## orthorhombic Co2GeAs5 [Imm2], spin-unpolarized
r2SCAN results
volume per atom: 17 A^3/atom

## orthorhombic IrRh3Al12 [Imm2]
PBEsol results
volume per atom: 15 A^3/atom

## orthorhombic MgSiN2 [Pna2_1], at 2 GPa
PBEsol results
volume per atom: 11 A^3/atom

## tetragonal Y4Pd3Al16 [P4/mmm]
r2SCAN results
volume per atom: 18 A^3/atom